Computed values

PtSiSb (space group Pbca); r²SCAN; C44 73.1 GPa; C55 70.0 GPa; C66 87.1 GPa
Al3La2 (space group Cmce, orthorhombic); r²SCAN; C44 35.2 GPa; C55 39.8 GPa; C66 29.4 GPa
GaPt9Fe2 (space group P4/mmm, tetragonal); r²SCAN; C11 333 GPa; C12 206 GPa; C13 201 GPa; C33 333 GPa; C44 102 GPa; C66 114 GPa
Al4Au3La2Si2 (space group Cmmm, orthorhombic); r²SCAN; C44 64.3 GPa; C55 47.2 GPa; C66 62.8 GPa
Cu6RhNi (space group P4/mmm, tetragonal); r²SCAN; C11 208 GPa; C12 174 GPa; C13 169 GPa; C33 210 GPa; C44 91.2 GPa; C66 93.1 GPa
FeMn2Ta3 (space group P4/mmm, tetragonal); r²SCAN; C11 441 GPa; C12 135 GPa; C13 154 GPa; C33 404 GPa; C44 93.5 GPa; C66 87.0 GPa
Au4TiMg3 (space group Pmmm, orthorhombic); r²SCAN; C44 56.6 GPa; C55 62.1 GPa; C66 54.1 GPa
GaScZnO4 (space group Imma, orthorhombic); r²SCAN; C11 293 GPa; C12 92.3 GPa; C13 140 GPa; C22 308 GPa; C23 138 GPa; C33 244 GPa